First-principles data

At the r2SCAN+U level, CaMnO2 [R-3m, rhombohedral] shows a Curie Weiss temperature of -62 K. According to r2SCAN, RbReF8 [P4/nmm, tetragonal] has a mean electron effective mass of 13.00 electron masses. At the r2SCAN level, Ba2ZnIn2 [C2/m, monoclinic] shows a bulk modulus of 27 GPa. According to r2SCAN, SrPtGeSi2 [I4mm, tetragonal] has a reflectance (450 nm) of 46 %, a reflectance (550 nm) of 46 %, a reflectance (633 nm) of 50 % and a reflectance (650 nm) of 53 %. At the r2SCAN level, FeRu5Ga4 [P4/mmm] shows an electrons per atom (filled shells, Ga 4p) of 2.0 and a band centre from the Fermi level (filled shells, Ga 4p) of -4.02 eV. According to r2SCAN, Y3PdZn3Si2 [P-62m, hexagonal] has a resistivity times mean free path along worst axis of 29.6 ×10⁻¹⁶ Ω m². According to r2SCAN, ScNi2B4 [Immm, orthorhombic] (remark: metallic, and in good metals electrons carry most of the heat) has a bulk over shear modulus of 1.49, a longitudinal sound speed of 8.69 km/s, a transverse sound speed of 5.17 km/s, a mean sound speed of 5.72 km/s, a Debye temperature of 826 K and a minimum lattice thermal conductivity of 2.5 W/(m K). According to r2SCAN with the coupling to phonons, Ti2InN MAX phase (spin-orbit: if heavy) has a Sommerfeld coefficient γ in r2SCAN, with any correction for spin-orbit coupling of 7.32 mJ/(mol K²). At the HSE06 level, Ni5O8 [C2/m, monoclinic] (remark: not the ground state) shows a net magnetic moment of 0.31 μB per atom. At the PBEsol level, the (110) facet of Mg3Ir2Ag [P4/mmm, tetragonal] (11.2 Å thick layer) shows a surface energy of 1.61 J/m². At the r2SCAN level, Sr3Au4 [Immm] shows a mean Bader charge (Sr) of 1.41 e and a mean Bader charge (Au) of -1.06 e. At the r2SCAN level, InZr2(PO4)3 [R-3c, rhombohedral] shows a rms displacement along one axis at 0 K (In) of 0.065 Å, a rms displacement along one axis at 0 K (Zr) of 0.034 Å, a rms displacement along one axis at 0 K (P) of 0.040 Å and a rms displacement along one axis at 0 K (O) of 0.065 Å. At the r2SCAN shifted to the HSE06 gap level, Li4TlF7 [F-43m, cubic] shows a refractive index at long wavelengths of 1.41, an electronic permittivity of 1.99, a refractive index at 589 nm of 1.42, a Abbe number of 56, an onset of direct absorption at 1 per μm of 6.33 eV and a calculated onset above band gap of 0.52 eV. At the HSE06 level, the V_In defect in InSb2S4Cl [C2/m, monoclinic] (remark: further charges may be stable) shows a transition level above valence band (+3/+2) of 0.48 eV, a transition level below conduction band (+3/+2) of 1.72 eV, a transition level above valence band (+2/+1) of 0.70 eV, a transition level below conduction band (+2/+1) of 1.50 eV, a transition level above valence band (+1/-3) of 1.15 eV and a transition level below conduction band (+1/-3) of 1.05 eV. According to r2SCAN+rVV10, TiTaTe4 [P-3m1, trigonal] has a states at the Fermi level per eV per atom of its element (Ti 3d) of 1.17, a states at the Fermi level per eV per atom of its element (Ta 5d) of 1.51, a states at the Fermi level per eV per atom of its element (Te 5s) of 0.012 and a states at the Fermi level per eV per atom of its element (Te 5p) of 0.19. According to r2SCAN, Ba6Bi2Al12O27 [R3, rhombohedral] has an energy above hull of 0.0 meV/atom, a cohesive energy of 6.02 eV/atom, a density of 4.68 g/cm³ and a formation energy with spin-orbit coupling of -3.095 eV/atom. At the r2SCAN level, Y4Mg3Ni [P4/mmm, tetragonal] shows a reflectance (450 nm) of 48 %, a reflectance (550 nm) of 48 %, a reflectance (633 nm) of 51 % and a reflectance (650 nm) of 52 %. According to r2SCAN+rVV10, Ca3HgBr8 [R-3m, rhombohedral] has a mean electron effective mass of 0.43 electron masses. At the r2SCAN+U level, Rb7GdFe6O2(PO4)8 [P-1, triclinic] (remark: without LO-TO splitting) shows a highest zone-center phonon frequency of 1162 cm⁻¹. At the r2SCAN+rVV10 with HSE06 band edges level, the V_Li defect in Li2In2SiSe6 [Cc, monoclinic] (at (0, 0.1, 0) on Wyckoff site 4a, growth optimized to form this defect) (remark: further charges may be stable) shows a formation energy with Fermi level in mid gap of 0.32 eV. According to r2SCAN+rVV10, amorphous Sn15Sb33Se52 (remark: a learned potential made the glass) has a density of 5.51 g/cm³. At the r2SCAN level, YAg2F5 [Pnma, orthorhombic] shows a vibrational free energy (50 K) of 36 meV/atom, a vibrational free energy (100 K) of 32 meV/atom, a vibrational free energy (200 K) of 13 meV/atom, a vibrational free energy (298 K) of -16 meV/atom, a vibrational free energy (600 K) of -147 meV/atom and a vibrational free energy (1000 K) of -379 meV/atom. According to r2SCAN-L, ZrNbRuC [P-6m2, hexagonal] has a volume of 14.7 Å³ per atom. According to r2SCAN, TiCuPt3Al [Amm2] (on the lattice of TiCuAg3Al) has a calculated band gap of 0.00 eV. According to r2SCAN, Cs3Ba4(CO3)3F5 [P6_3mc, hexagonal] has a strongest infrared line of 1405 cm-1, a strongest infrared line's intensity of 3098 km/mol, a total infrared intensity of 10773 km/mol and a highest polar longitudinal frequency of 1471 cm-1. At the r2SCAN+U+rVV10 level, Cs2MoBr2Cl4 [I4/mmm, tetragonal] shows a hole mass (in the ab plane) of 3.5 m_e and a hole mass (along c) of 14 m_e. According to r2SCAN, Pd7Ag [Fm-3m, cubic] has an electrons per atom (filled shells, Pd 4d) of 9.3, a band centre from the Fermi level (filled shells, Pd 4d) of -2.41 eV, an electrons per atom (filled shells, Ag 4d) of 9.8 and a band centre from the Fermi level (filled shells, Ag 4d) of -4.15 eV. At the SCAN+rVV10 level, Ba9Te2SeC9 [P-62m, hexagonal] shows a hole mass (harmonic mean over directions) of 1.657 m_e. According to r2SCAN, CuCdGaS3 [Cm] has a highest polar longitudinal frequency of 389 cm-1. According to HSE06 + spin-orbit coupling, holes in ordered AlSb0.5P0.5 [P-4m2, tetragonal] has a Seebeck coefficient at 300 K (doping 1e+18 per cm³) of 351 μV/K, a Seebeck coefficient at 300 K (doping 1e+19 per cm³) of 179 μV/K, a Seebeck coefficient at 300 K (doping 1e+20 per cm³) of 96 μV/K and a Seebeck coefficient at 300 K (doping 1e+21 per cm³) of 52 μV/K. According to Boltzmann equation in the hybrid HSE06, with Sr's mass set to 40.1, SrCa5O6 [C2/m, monoclinic] (temperature: 600, mass of: Sr, mass: 40.1) has a share of the heat-carrying phonons' scattering that is by four-phonon collisions at 600 K by the Boltzmann equation in HSE06, with one element's mass changed of 17.6 %, a free path beyond which half of the heat is carried at 600 K by the Boltzmann equation in HSE06, with one element's mass changed of 13.0 nm, a lattice thermal conductivity along a at 600 K by the Boltzmann equation in HSE06, with one element's mass changed of 5.89 W/(m K), a lattice thermal conductivity along b at 600 K by the Boltzmann equation in HSE06, with one element's mass changed of 5.28 W/(m K) and a lattice thermal conductivity along c at 600 K by the Boltzmann equation in HSE06, with one element's mass changed of 6.06 W/(m K). At the PET-MAD-S 1.6+D3(BJ) (machine-learned potential) level, ordered Al1.5In0.5Se5 [P1, triclinic] shows a shear modulus (Hill average) of 11.12 GPa, a Young's modulus (Hill average) of 28.06 GPa, a highest zone-centre vibration of the computed cell of 452.4 cm⁻¹, an energy of mixing from In2Se5 and Al2Se5 in the Cc structure of 8.610 meV/atom and a Poisson's ratio (Hill average) of 0.262.